Crystal; Symmetry; Functional; DP constant for holes [eV]
MgZrN₂; I4₁/amd; strained cells' levels (r²SCAN, without spin-orbit coupling); 2.8